compound & symmetry & theory & remark & mixing energy relative to Cd2Hg2SeTe3 and Zn2Hg2SeTe3 in the Pmm2 structure [meV atom⁻¹] \\
\hline
ZnCdHg2SeTe3 & Pmm2 & MS2 & doubtful: it includes the strain energy of another functional's geometry & 7.808 \\